Calculated properties

formula, symmetry, functional, result
AuCu3-type PuPd3, Pm-3m, DFT-r2SCAN, interband ε2 (0.5 eV) 12; interband ε2 (0.75 eV) 7.3; interband ε2 (1 eV) 9.3; interband ε2 (1.25 eV) 6.8; interband ε2 (1.5 eV) 4.6; interband ε2 (2 eV) 10
In2Au2RhMg5, P4/mbm, DFT-r2SCAN, interband ε2 (3 eV) 8.6; interband ε2 (5 eV) 2.9